Computed values

strontium hexafluorogermanate [R-3m, rhombohedral]
functional: r²SCAN
energy above the hull (EAH): 0.0 meV/atom
cohesive energy: 4.70 eV/atom
volumetric mass density: 4.59 g/cm3

LiXe3F12As [P21, monoclinic]
functional: r2SCAN+rVV10
energy above the hull (EAH): 12 meV/atom
cohesive energy: 2.50 eV/atom
volumetric mass density: 3.98 g/cm3
formation enthalpy with spin-orbit coupling: -1.606 eV/atom